DFT results

Fe4RhPd2Ni (space group P4/mmm); PBEsol+DMFT; highest long-lived on-site d-electron moment in the paramagnetic (PM) phase 2.468 μ_B; largest instantaneous d-electron local moment 2.734 μ_B
Ba2NiZn (space group R3m); r²SCAN+rVV10; distance to the convex hull 43 meV/atom; energy of cohesion 2.85 eV atom⁻¹; D_calc 4.78 g/cm3
CoPdNi2Si4 (space group Pm), +3% equibiaxial strain in (001), other strain components zero; HSE06; calculated bandgap energy 0.00 eV
Ni4ZnAl5 (space group P4/mmm); r2SCAN; ⟨V_Bader⟩(Ni) 18.1 Å^3; ⟨V_Bader⟩(Zn) 17.5 Å^3; ⟨V_Bader⟩(Al) 6.7 Å^3
beta-Li2SO4 (space group P21/c), at 300 K; r2SCAN; CV 2.27 MJ/(m³ K)
melt-quenched amorphous Co79Ta11Fe10; r2SCAN (remark: a learned potential made the glass; some cells are partly ordered); harmonic phonon specific heat at 500 K 0.337 J/(g K); harmonic phonon specific heat at 600 K 0.340 J/(g K)
glassy B0.69Al0.26Si0.05O1.147N0.252; r2SCAN (remark: a learned potential made the glass); static dielectric constant 4.837
Bi3Ni2MnO3(PO4)3 (space group P-1), temperature: 300; r²SCAN+U; relative weight of four-phonon processes in the scattering of heat-conducting phonons at 300 K (r2SCAN+U Boltzmann transport) 7.0 %; Λ50 (r2SCAN+U phonon BTE, 300 K) 46.5 nm
CaNiGe2Si (space group I4mm); r2SCAN; real part of the dielectric constant at a wavelength of 633 nm 3.0; optical dielectric constant (imaginary part, 633 nm) 16
La3O2Se2 (space group C2/m); r2SCAN; La 5d PDOS at EF (states/eV/La atom) 0.51; La 4f PDOS at EF (states/eV/La atom) 0.087; O 2p PDOS at EF (states/eV/O atom) 0.033; Se 4p PDOS at EF (states/eV/Se atom) 0.028
MgVF4 (space group Cmmm); r²SCAN+U; distance to the convex hull 5 meV/atom; D_calc 3.58 g/cm3
NaPbVO5 (space group C2/c); r2SCAN; r2SCAN gap without SOC 1.86 eV